Within SevenNet-0 (machine-learned potential), tetragonal Mn₃BeTe₄ (P4̄m2, no. 115) (remark: not the ground state) is found to have an enthalpy of formation of -0.16 eV/atom. a Fm3̄m Na₂S(111)/Fd3̄m Si(100) junction, fit 2 was studied in r2SCAN+rVV10 with HSE06 band edges, where its valence band step from Si to Na₂S equals -2.25 eV and its conduction band step from Si to Na₂S equals 0.221 eV. Within r2SCAN+rVV10, trigonal SnGe₂Te₃ (P3̄m1, no. 164) is found to have an enthalpy of formation of -0.10 eV/atom. Sc6Sn2CO (Fm-3m) was studied in r2SCAN, where its scandium electric field gradient (Vzz) equals -6.69 ×10²¹ V/m², its asymmetry parameter of the electric field gradient at Sc equals 0.00, its Sc NQCC (absolute value) equals 35.6 MHz, its highest Sc NQR frequency equals 7.62 MHz, its tin electric field gradient (Vzz) equals 0.00 ×10²¹ V/m² and its carbon electric field gradient (Vzz) equals 0.00 ×10²¹ V/m². Within WC, Al₂MgO₄ spinel is found to have a calculated energy band gap of 5.30 eV. Within r2SCAN, cubic W₄GaS₈ (F4̄3m, no. 216) is found to have a gallium electric field gradient (Vzz) of 0.00 ×10²¹ V/m², a tungsten electric field gradient (Vzz) of 0.35 ×10²¹ V/m² and an asymmetry parameter of the electric field gradient at W of 0.00. La2CuSe (Cmcm) was studied in r2SCAN+rVV10, where its real part of the dielectric function at 633 nm equals -1.9 and its imaginary dielectric function ε2(633 nm) equals 5.6. Within r2SCAN, rhombohedral Zr₄O (R3̄m, no. 166) is found to have a volumetric mass density of 6.26 g/cm^3, a cohesive energy Ec of 6.13 eV/atom and a DOS at EF of 0.612 per eV per atom. rhombohedral HoRbS₂ (R3̄m, no. 166) (calculated at 600 K) was studied in r2SCAN+rVV10, where its lattice thermal conductivity along the a axis equals 2.5 W/m-K, its κL along b equals 2.5 W/m-K and its lattice part of the thermal conductivity along c equals 1.5 W/m-K. monoclinic Rh₂PtK₂O₆ (C2/m, no. 12) was studied in r2SCAN shifted to the HSE06 gap, where its direct optical absorption onset E_onset at 1 μm⁻¹ equals 3.41 eV, its calculated onset energy in excess of the band gap Eg equals 0.23 eV, its direct optical absorption onset E_onset at 10 μm⁻¹ equals 3.51 eV, its coefficient of direct absorption for 589 nm light equals 0.00 per μm and its ideal solar cell efficiency for a 0.5 μm thick absorber with direct absorption only equals 1.5 %. Within r2SCAN+rVV10, trigonal GaBeAsTe (P3m1, no. 156) is found to have a frequency of the softest optical mode at the Brillouin-zone center of 39 cm⁻¹, a wavenumber of the highest vibrational mode at the Brillouin zone center with TO–LO splitting of 550 cm⁻¹ and a maximum principal static relative permittivity of 10.6. Within r2SCAN+D4, the (100) surface of InAl2P2As (I-4m2) (4.0 Å film) is found to have a surface ionization energy of 5.75 eV.